First-principles data

NH₄Y(SO₄)₂·H₂O (P2₁/c, no. 14) by r2SCAN -> average electron effective mass 3.80 mₑ
SrLaNiO4 (I4mm), (100) surface, 9.5 Å film by AM05 (remark: doubtful) -> spin polarization near EF -26.89 %
MgPtSi (Pnma, no. 62) by r2SCAN -> elastic constant C44 78.7 GPa, elastic constant C55 18.4 GPa, elastic constant C66 40.3 GPa
Ag4ZnAl7 (P-3m1) by r2SCAN -> plasma frequency ωp 6.43 eV, √⟨v_F²⟩ 9.96 ×10⁵ m/s, ρλ 12.8 ×10⁻¹⁶ Ω m², smallest intraband plasma frequency 4.62 eV, maximum Drude plasma frequency 7.16 eV, ρλ along the most favorable axis 10.7 ×10⁻¹⁶ Ω m²
Al₅FeIr₄ (P4/mmm, no. 123) by r2SCAN -> theoretical density 12.26 g/cm^3, decomposition energy ΔEd (compound minus competing phases) 21 meV per atom, cohesive energy 6.00 eV/atom, electronic DOS g(EF) 0.15 per eV per atom
As₂CsSe₇V (C2, no. 5) by MACE-MPA-0 (machine-learned potential) -> ΔHf -0.4 eV/atom
AlIrSc (Pnma, no. 62) by r2SCAN -> (ρλ)_max (worst transport axis) 23.8 ×10⁻¹⁶ Ω m²
Dy3Tl5 (Cmcm) by r2SCAN -> imaginary part of the interband dielectric function at 0.5 eV 79, imaginary part of the interband dielectric function at 0.75 eV 51, imaginary part of the interband dielectric function at 1 eV 45, imaginary part of the interband dielectric function at 1.25 eV 36, imaginary part of the interband dielectric function at 1.5 eV 30, imaginary part of the interband dielectric function at 2 eV 21
FeMn₃Pd₁₂ (P4/mmm, no. 123) by r2SCAN + spin-orbit coupling -> spin magnetisation 0.96 T
GaO₁₂P₂STa (Cc, no. 9) by HSE06 -> theoretical minimum direct band gap 5.18 eV, theoretical band gap with SOC 5.13 eV, theoretical minimum direct band gap with spin-orbit coupling 5.13 eV
Ge₂HfMn₂ (I4/mmm, no. 139) by r2SCAN + spin-orbit coupling -> orbital moment of Hf for c-axis magnetisation 0.005 Bohr magnetons
C₄KMg₃O₁₂ (R32, no. 155) by r2SCAN -> partial DOS of C 2p states at EF per eV and C atom 0.003, partial DOS of O 2p states at EF per eV and O atom 0.57
Ba₃In₄Pd₄ (Immm, no. 71) by r2SCAN -> electric field gradient Vzz at In -7.97 ×10²¹ V/m², In quadrupolar asymmetry parameter ηQ 0.14, magnitude of the In quadrupole coupling constant 149 MHz, highest In NQR frequency 24.7 MHz
PtZn2Ga (P63/mmc) by r2SCAN -> per-atom electron population of the occupied Pt(5d) states 9.1, DOS-weighted average of E − EF over occupied Pt 5d states -4.12 eV, per-atom electron population of the occupied Zn(3d) states 10, DOS-weighted average of E − EF over occupied Zn 3d states -7.56 eV, per-atom electron population of the occupied Ga(4s) states 1.4, DOS-weighted average of E − EF over occupied Ga 4s states -7.05 eV
trigonal La₂O₃(0001) deposited on MgF₂(110) by r2SCAN+rVV10 with HSE06 band edges -> VBO (La₂O₃ relative to MgF₂) 4.37 eV, CBO (La₂O₃ relative to MgF₂) 0.00895 eV
Y4PdAg (F-43m) by r2SCAN -> bulk modulus K 60 GPa
Ga₂Ge₂O₈Sr (P2₁/c, no. 14), La_{Sr} center, in the growth regime where the defect forms most readily by r2SCAN with HSE06 band edges (remark: further charges may be stable) -> formation energy with the Fermi level at midgap -0.65 eV
Cu₄HfTe₄ (I-42m, no. 121) by r2SCAN -> optical dielectric constant calculated with r2SCAN 9.78
CdO₇V₃ (Pnma, no. 62) by r2SCAN+U -> net magnetization 0.25 T
Ni₉PtTi₂ (P4/mmm, no. 123) by r2SCAN -> ΘCW 89 K
ILi (P6₃/mmc, no. 194) by r2SCAN (remark: doubtful: two programs disagree under PBEsol) -> lowest q = 0 optical phonon frequency ν_opt (minus sign if imaginary) -114.2 1/cm
AgAlNi₂O₄ (I-42m, no. 121) by PBEsol -> lowest q = 0 optical phonon frequency ν_opt (minus sign if imaginary) 55.55 1/cm
Rh₄Sc₅Si₁₀ (P4/mbm, no. 127) by r2SCAN -> partial DOS of Sc 3d states at EF per eV and Sc atom 0.62, partial DOS of Rh 4d states at EF per eV and Rh atom 0.30, partial DOS of Si 3p states at EF per eV and Si atom 0.22
MgY₃Zn₄ (R-3m, no. 166) by r2SCAN+rVV10 (remark: 47% if the elements aren't told apart) -> largest {hkl} Wulff area fraction 28 %
As₂BaCdRb₂ (Pmc2₁, no. 26) by r2SCAN+rVV10 -> per-atom electron population of the occupied As(4s) states 1.8, occupied As 4s band centre relative to the VBM -9.30 eV, per-atom electron population of the occupied As(4p) states 4.8, occupied As 4p band centre relative to the VBM -1.11 eV
hohmannite (Fe₂O(SO₄)₂·8H₂O) by r2SCAN+U+rVV10 -> elastic constant C24 3.2 GPa, elastic constant C25 3.6 GPa, elastic constant C26 0.4 GPa, elastic constant C34 9.5 GPa, elastic constant C35 3.6 GPa, elastic constant C36 4.0 GPa
Ni5HfO4(BO3)2 (Pnma) by r2SCAN+U -> bulk modulus K 179 GPa
Mo0.25W0.75Te2 on SnS2 by r2SCAN+rVV10 with HSE06 band edges (remark: unreliable, as it has next to no gap; this method failed a lab check: barrier for holes) -> VBO (SnS₂ relative to Mo₀.₂₅W₀.₇₅Te₂) -2.44 eV
4H-CSi (P6₃mc, no. 186), Hᵢ center by HSE06 -> metastable (+1/0) defect level above the top of the valence band 2.34 eV, metastable (+1/0) defect level below the bottom of the conduction band 0.80 eV, metastable (0/-1) defect level above the top of the valence band 1.20 eV, metastable (0/-1) defect level below the bottom of the conduction band 1.94 eV
CeRhSe3 (Pnma) by r2SCAN shifted to the HSE06 gap -> na(589 nm) 3.98, refractive index nb at 589 nm 3.95, index of refraction for c-polarized light (589 nm) 3.48
ScTiCu4 (P4/mmm), (100) surface, ending in half a plane of ScCu2 over TiCu2 by r2SCAN -> work function φ 3.8 eV
NaCu3Ti2O6 (C2/m) by r2SCAN+U -> ΔHf -2.1 eV/atom